{"formula": "CoCuAuNi2", "sg": "P4mm", "case": "-1.6% biaxial strain in the (001) plane", "xc": "DFT (r2SCAN)", "atomic volume [A^3/atom]": 12.2}
{"formula": "Au10Ga2Al33N35(0001) slab", "sg": "P3m1", "xc": "DFT (r2SCAN)", "specific surface energy [J/m²]": 0.75}
{"formula": "LaGaN2", "sg": "Pna21", "xc": "HISS", "calculated electronic band gap at the HISS level [eV]": 3.80, "offset of the lowest direct gap above the band gap calculated with HISS [eV]": 0.11}
{"formula": "SnSb4Se7", "sg": "P-3m1", "xc": "r2SCAN+rVV10", "percentage change in lattice constant a for a volume change of 1%": 0.17, "Δc/c (%) per 1% ΔV/V": 0.66}
{"formula": "GaAl2As3", "sg": "P3m1", "xc": "DFT-PBEsol", "atomic volume [A^3/atom]": 22.8}
{"formula": "Cu2WS4(001) [I-42m]/CaSb2O6(10-12) [P-31m] junction", "xc": "r2SCAN+rVV10", "work of separation W_sep [J/m²]": 0.32, "shortest nearest-neighbour distance across the interface [angstrom]": 2.90, "interface dipole [eV]": -0.72}
{"formula": "Cd3Hg5O8", "sg": "P1", "case": "6 GPa", "xc": "r2SCAN+D3(BJ)", "calculated minimum direct band gap [eV]": 0.870}
{"formula": "WMo2STe2Se3", "sg": "Cm", "xc": "rVV10", "hole eff. mass (directional harmonic avg.) [m0]": 1.077, "Hill-averaged shear modulus G_H [GPa]": 27.67, "Hill-averaged Young's modulus [GPa]": 69.01, "max. Γ phonon freq. (computed cell) [1/cm]": 360.1, "WMo2SSe5–WMo2STe5 mixing energy (Cm endmembers as reference) [meV atom⁻¹]": 1.987, "Voigt-Reuss-Hill Poisson ratio ν_VRH": 0.247}
{"formula": "Ca3Pd3Ga2", "sg": "Cmcm", "xc": "DFT (r2SCAN)", "real part of the dielectric constant at a wavelength of 633 nm": -9.9, "imaginary relative permittivity (2nk) at 633 nm": 12}
{"formula": "BiZn2ScO6", "sg": "R3", "xc": "DFT (r2SCAN)", "1D u_rms(Bi) at 0 K [angstrom]": 0.027, "1D u_rms(Zn) at 0 K [angstrom]": 0.044, "1D u_rms(Sc) at 0 K [angstrom]": 0.041, "1D u_rms(O) at 0 K [angstrom]": 0.056}
{"formula": "bilayer with MoO3 on top of PdS2", "xc": "HSE06 with r2SCAN's spin-orbit shift", "remark": "unreliable, as it has next to no gap", "calculated band gap E_g of PdS2 [eV]": 2.21, "calculated band gap E_g of MoO3 [eV]": 3.04}
{"formula": "HfZrSe2Te2", "sg": "Pm", "xc": "rVV10", "minimum optical phonon frequency ω_min at the Γ point (imaginary modes negative) [1/cm]": 54.28}